Calculated properties

crystal	symmetry	case	method	remark	result	observed
Mo2Pd3Au3	Pmmn	2 + 2 superlattice	PET-OMat-S (machine-learned potential)	-	shear modulus (Hill average) 56.70 GPa; Young's modulus (Hill average) 154.2 GPa; Poisson's ratio (Hill average) 0.360; longitudinal speed of sound in a polycrystal 4.272 km/s; transverse speed of sound in a polycrystal 2.000 km/s; elastic Debye temperature 265.2 K	-
Mg3Cd3Zn2O8	P4mm	-	DFT-PBEsol	-	shear modulus (Hill average) 64.10 GPa; Young's modulus (Hill average) 168.7 GPa; elastic constant C11 252.2 GPa; elastic constant C12 97.46 GPa; elastic constant C13 112.8 GPa; elastic constant C33 221.9 GPa	-
Rh3Co3Mo2	Pm	-	MACE-MPA-0 (machine-learned potential)	-	shear modulus (Hill average) 129.5 GPa; Young's modulus (Hill average) 333.6 GPa; highest zone-centre vibration of the computed cell 237.2 cm⁻¹; energy of mixing from MoCo3 and MoRh3 in the P63/mmc structure 29.76 meV/atom; Poisson's ratio (Hill average) 0.288; longitudinal speed of sound in a polycrystal 6.372 km/s	-
MgCd2S2Te	Cm	-	DFT-r2SCAN	-	shear modulus (Hill average) 16.69 GPa; Young's modulus (Hill average) 45.26 GPa; Poisson's ratio (Hill average) 0.356; longitudinal speed of sound in a polycrystal 4.108 km/s; transverse speed of sound in a polycrystal 1.942 km/s; elastic Debye temperature 215.4 K	-
PbAg2I4	C2/m	-	DFT-PBEsol	-	shear modulus (Hill average) 4.13 GPa; Young's modulus (Hill average) 11.29 GPa; Poisson's ratio (Hill average) 0.367; longitudinal speed of sound in a polycrystal 1.809 km/s; transverse speed of sound in a polycrystal 0.830 km/s	-
Sn6AgPd2	C2/m	-	SevenNet-l3i5 (machine-learned potential)	-	shear modulus (Hill average) 7.50 GPa; Young's modulus (Hill average) 21.38 GPa; Poisson's ratio (Hill average) 0.425; longitudinal speed of sound in a polycrystal 2.672 km/s; transverse speed of sound in a polycrystal 0.962 km/s; elastic Debye temperature 113.5 K	-
SnLa2SrO6	R-3	-	SevenNet-l3i5 (machine-learned potential)	-	shear modulus (Hill average) 46.81 GPa; Young's modulus (Hill average) 119.6 GPa; elastic constant C11 184.2 GPa; elastic constant C12 78.39 GPa; elastic constant C13 40.07 GPa; elastic constant C33 138.8 GPa	-
ScLiSe2	P-3m1	-	PET-OMAD-S (machine-learned potential)	-	shear modulus (Hill average) 30.00 GPa; Young's modulus (Hill average) 72.93 GPa; elastic constant C11 102.5 GPa; elastic constant C12 32.24 GPa; elastic constant C13 14.22 GPa; elastic constant C33 69.81 GPa	-
Mg4Rh2SnGe	P-6m2	-	PET-MAD-S 1.6 (machine-learned potential)	-	shear modulus (Hill average) 39.69 GPa; Young's modulus (Hill average) 103.7 GPa; elastic constant C11 162.2 GPa; elastic constant C12 99.27 GPa; elastic constant C13 41.02 GPa; elastic constant C33 134.8 GPa	-
In5NP2As2	Cm	-	SevenNet-l3i5 (machine-learned potential)	-	shear modulus (Hill average) 27.54 GPa; Young's modulus (Hill average) 70.80 GPa; Poisson's ratio (Hill average) 0.286; Vickers hardness (empirical estimate) 4.158 GPa; longitudinal speed of sound in a polycrystal 4.145 km/s; transverse speed of sound in a polycrystal 2.271 km/s	-
Hf2Cu3	P4/nmm	-	SevenNet-0 (machine-learned potential)	-	shear modulus (Hill average) 27.74 GPa; Young's modulus (Hill average) 78.07 GPa; elastic constant C11 156.8 GPa; elastic constant C12 128.9 GPa; elastic constant C13 128.1 GPa; elastic constant C33 178.9 GPa	Hf2Cu3 (amorphous): Young's modulus = 120 GPa (metallic glass, compression test)
Zn2HgSSe2	P1	-	DFT-HSE06	-	shear modulus (Hill average) 25.34 GPa; Young's modulus (Hill average) 66.78 GPa; Poisson's ratio (Hill average) 0.318; longitudinal speed of sound in a polycrystal 3.963 km/s; transverse speed of sound in a polycrystal 2.048 km/s; elastic Debye temperature 237.0 K	-
Au4HfScSi2	Amm2	-	SevenNet-0 (machine-learned potential)	doubtful: it relaxed to a cell whose proportions differ from the given one's by over 8%	shear modulus (Hill average) 18.07 GPa; Young's modulus (Hill average) 51.77 GPa; Poisson's ratio (Hill average) 0.433; longitudinal speed of sound in a polycrystal 3.482 km/s; transverse speed of sound in a polycrystal 1.200 km/s; elastic Debye temperature 156.0 K	-
CdTi2I4	C2/m	-	PET-OMat-S (machine-learned potential)	doubtful: it relaxed to a cell whose proportions differ from the given one's by over 8%	shear modulus (Hill average) 5.68 GPa; Young's modulus (Hill average) 13.82 GPa; Poisson's ratio (Hill average) 0.215; longitudinal speed of sound in a polycrystal 1.864 km/s; transverse speed of sound in a polycrystal 1.123 km/s; elastic Debye temperature 110.3 K	-
PtHfO4	I41md	-	SevenNet-l3i5 (machine-learned potential)	-	shear modulus (Hill average) 68.77 GPa; Young's modulus (Hill average) 186.7 GPa; elastic constant C11 409.9 GPa; elastic constant C12 32.19 GPa; elastic constant C13 186.9 GPa; elastic constant C33 362.8 GPa	-
In6Al2O	Fm-3m	on the lattice of Sc6Al2O	DFT-PBEsol	-	shear modulus (Hill average) 15.06 GPa; Young's modulus (Hill average) 43.25 GPa; elastic constant C11 124.7 GPa; elastic constant C12 106.2 GPa; elastic constant C44 20.83 GPa; Poisson's ratio (Hill average) 0.436	-